[r2SCAN with HSE06 band edges] Ca/H-terminated diamond(111) (remark: this method failed its lab check): ΦBn = 3.79 eV, ΦBp = 1.51 eV